crystal & space group & theory & cell volume [Å³] & number of formula units Z \\
\hline
AuBa8Sb5 & I-4 & r²SCAN+rVV10 & 1126 & 2 \\